At the DFT-r2SCAN level, Hg2MgPbS4 [I-42m, no. 121] shows a unit cell volume of 434.0 Å³, a number of atoms in the cell of 16 and a volume per atom of 27.12 Å³. At the HSE12 level, MgBe5NiO8 [Immm] shows a volume of the conventional unit cell of 210.7 Å³, a number of atoms in the cell of 30 and a volume per atom of 7.022 Å³. At the DFT-PBEsol level, Na4S11Zr5 [P2/m, no. 10] shows a unit cell volume of 452.0 Å³ and a number of atoms in the cell of 20. According to MACE-MPA-0 (machine-learned potential), Cd3In2O6 [R3m] has a unit-cell volume (hexagonal axes) of 515.5 Å³ and a number of atoms in the cell of 33. At the rVV10 level, S3SeTiZr [Pm, no. 6] shows a cell volume V of 133.1 Å³ and a number of formula units Z of 1. According to DFT-PBEsol, ZrTiS4 [I-4m2] has a volume of the conventional unit cell of 253.2 Å³, a number of formula units Z of 2 and a volume per atom of 21.10 Å³. At the DFT-HSE06 level, F3SrTl [P4/nmm, no. 129] shows a cell volume (Z = 2) of 203.2 Å³. According to PET-OMAD-S (machine-learned potential), beryllium monoxide [P42/mnm, no. 136] has a volume of the unit cell (8 atoms) of 57.19 Å³.